Simulation summary

Task: estimate the VASP (PBEsol) result for boron-doped silicon grown at 900 °C with a dopant concentration of 10^18.7 cm⁻³.
Answer: log10 of the holes per cm³ 18.70 and supersaturation -0.257 eV

Task: estimate the DFT code (r2SCAN) result for nitrogen-doped CuGaO2 with a dopant concentration of 10^15 cm⁻³, grown at 670 °C with anion and copper shares of 0.4 and 1 respectively.
Answer: log10 of the holes per cm³ 18.81, log10 of the solubility per cm³ 11.59 and supersaturation 0.637 eV

Q: What does VASP (PBEsol with hybrid band edges) give for CuI with Li impurities at 10^16 cm⁻³, grown at 200 °C under conditions corresponding to 0.8 on a scale from anion-poor (0) to anion-rich (1)?
A: The log10 of the holes per cm³ is 18.71, the acceptor level is 0.150 eV, the log10 of the compensating charge per cm³ is 16.36 and the supersaturation is -0.485 eV.

Q: What does HSE (33% exact exchange) defect energies in mass action give for ZnTe with 10% CdTe, doped with 10^16.6 cm⁻³ As, grown at 500 °C with anion share 0.5?
A: The log10 of the holes per cm³ is 16.58 and the supersaturation is -0.368 eV.

Task: estimate the VASP (PBEsol with hybrid band edges) result for a 4H-SiC crystal grown in hydrogen (10^0 bar, 1600 °C, anion share 1) with Al incorporated at 10^18.7 cm⁻³ (remark: hydrogen from H2 or its compound with the anion, whichever gives it the lower chemical potential).
Answer: log10 of the holes per cm³ 16.39, acceptor level 0.354 eV, log10 of the compensating charge per cm³ 14.91 and supersaturation -0.497 eV

Q: What does VASP (PBEsol) give for GaSb with Zn impurities at 10^17.5 cm⁻³, grown at 425 °C under conditions corresponding to 0.7 on a scale from anion-poor (0) to anion-rich (1)?
A: The log10 of the holes per cm³ is 18.63, the log10 of the solubility per cm³ is 20.56 and the supersaturation is -0.874 eV.

Task: estimate the DFT code (r2SCAN) result for GaAs with 5% GaP, doped with 10^16 cm⁻³ C, grown at 700 °C with anion share 0.89 and 10^−2 bar of hydrogen, annealed at 500 °C.
Answer: log10 of the holes per cm³ 15.99, acceptor level 0.0211 eV, log10 of the compensating charge per cm³ 14.29 and supersaturation 1.16 eV

Q: What does VASP (PBEsol with hybrid band edges) give for GaSb with Be impurities at 10^17.3 cm⁻³, grown at 500 °C under conditions corresponding to 0.2 on a scale from anion-poor (0) to anion-rich (1)?
A: The log10 of the holes per cm³ is 18.16, the acceptor level is 0.0101 eV, the log10 of the compensating charge per cm³ is 14.16 and the supersaturation is -0.479 eV.

Task: estimate the VASP (PBEsol with hybrid band edges) result for GaAs with Zn impurities at 10^20.7 cm⁻³, grown at 1000 °C under conditions corresponding to 0.8 on a scale from anion-poor (0) to anion-rich (1).
Answer: log10 of the holes per cm³ 20.37, log10 of the compensating charge per cm³ 20.14, log10 of the solubility per cm³ 20.49 and supersaturation 0.0563 eV

Q: What does our DFT code (r2SCAN) give for MoSe2, doped with 10^20.7 cm⁻³ Nb, grown at 1100 °C with anion share 0.75 and 10^−4 bar of hydrogen, annealed at 675 °C?
A: The log10 of the holes per cm³ is 20.70, the acceptor level is 0.0840 eV, the log10 of the solubility per cm³ is 21.01 and the supersaturation is -0.214 eV.

Q: What does our DFT code (r2SCAN) give for CdTe with As impurities at 10^18 cm⁻³, grown at 420 °C under conditions corresponding to 0.2 on a scale from anion-poor (0) to anion-rich (1)?
A: The log10 of the holes per cm³ is 17.85, the acceptor level is 0.0518 eV, the log10 of the solubility per cm³ is 18.84 and the supersaturation is -0.229 eV.

Task: estimate the DFT code (r2SCAN) result for CuAlO2–CuGaO2 alloy (20% CuGaO2) doped with Mg to 10^20.7 cm⁻³, grown at 1100 °C, anion share 0.6, copper share 1 and a hydrogen partial pressure of 10^−0.5 bar, with a post-growth anneal at 550 °C (remark: hydrogen from H2 or its compound with the anion, whichever gives it the lower chemical potential).
Answer: log10 of the holes per cm³ 19.63, log10 of the compensating charge per cm³ 14.13 and supersaturation -0.667 eV

Q: What does VASP (PBEsol) give for GaAs with Be impurities at 10^17.9 cm⁻³, grown at 600 °C under conditions corresponding to 0.5 on a scale from anion-poor (0) to anion-rich (1)?
A: The log10 of the holes per cm³ is 17.85 and the supersaturation is -0.872 eV.

Task: estimate the VASP (PBEsol) result for 10^19.25 cm⁻³ Ga-doped Ge–10 at.% Si grown at a temperature of 800 °C.
Answer: log10 of the holes per cm³ 19.29, log10 of the solubility per cm³ 20.87 and supersaturation -0.817 eV

Q: What does VASP (PBEsol with hybrid band edges) give for magnesium-doped CuGaSe2 with a dopant concentration of 10^18.5 cm⁻³, grown at 550 °C with anion and copper shares of 1 and 0.7 respectively?
A: The log10 of the holes per cm³ is 17.32.

Task: estimate the VASP (PBEsol) result for sodium-doped SnS with a dopant concentration of 10^20.1 cm⁻³, annealed at 275 °C after growth at 400 °C, an anion share of 1 and a hydrogen partial pressure of 10^−2.5 bar (remark: hydrogen from H2 or its compound with the anion, whichever gives it the lower chemical potential).
Answer: log10 of the holes per cm³ 20.10, log10 of the compensating charge per cm³ 13.31 and supersaturation -0.0819 eV

Q: What does our DFT code (r2SCAN) give for GaP with 30% GaAs, doped with 10^18.7 cm⁻³ Zn, grown at 1000 °C with anion share 0.8 and 10^−1 bar of hydrogen, annealed at 550 °C?
A: The log10 of the holes per cm³ is 18.67, the acceptor level is 0.0368 eV and the supersaturation is -0.801 eV.

Task: estimate the DFT code (r2SCAN) result for ZnTe with Li impurities at 10^18.3 cm⁻³, grown at 1000 °C under conditions corresponding to 0.2 on a scale from anion-poor (0) to anion-rich (1).
Answer: log10 of the holes per cm³ 18.30, acceptor level 0.0447 eV, log10 of the solubility per cm³ 20.57 and supersaturation -0.689 eV

Task: estimate the DFT code (r2SCAN) result for 550 °C-annealed GaAs with a GaP content of 15% and beryllium doping of 10^19.3 cm⁻³ (growth conditions: 1000 °C, anion share 0.6, 10^−1 bar hydrogen).
Answer: log10 of the holes per cm³ 19.30 and supersaturation -0.844 eV

Q: What does VASP (PBEsol) give for gallium-doped germanium grown at 800 °C with a dopant concentration of 10^18 cm⁻³?
A: The log10 of the holes per cm³ is 18.82 and the supersaturation is -1.19 eV.

Q: What does our DFT code (r2SCAN) give for ZnTe with P impurities at 10^16.5 cm⁻³, grown at 1000 °C under conditions corresponding to 0.2 on a scale from anion-poor (0) to anion-rich (1)?
A: The log10 of the holes per cm³ is 18.08, the log10 of the compensating charge per cm³ is 12.93, the log10 of the solubility per cm³ is 20.45 and the supersaturation is -1.60 eV.

Task: estimate the VASP (PBEsol with hybrid band edges) result for beryllium-doped GaP containing 8 mol% GaAs, with a dopant concentration of 10^19.9 cm⁻³, grown at 1000 °C and anion share 0.65.
Answer: log10 of the holes per cm³ 19.55, log10 of the solubility per cm³ 19.47 and supersaturation 0.122 eV

Q: What does our DFT code (r2SCAN) give for GaSe doped to 10^17.4 cm⁻³ with cadmium and grown at 900 °C in 10^−2.5 bar of hydrogen with the anion chemical potential a fraction 0.98 of the way from the anion-poor to the anion-rich limit?
A: The log10 of the holes per cm³ is 17.04, the log10 of the compensating charge per cm³ is 14.13 and the supersaturation is -0.215 eV.

Q: What does VASP (PBEsol with hybrid band edges) give for WSe2, doped with 10^17.7 cm⁻³ Nb, grown at 1000 °C with anion share 0.5 and 10^−1.5 bar of hydrogen, annealed at 800 °C?
A: The log10 of the holes per cm³ is 17.19, the acceptor level is 0.139 eV, the log10 of the solubility per cm³ is 20.80 and the supersaturation is -1.41 eV.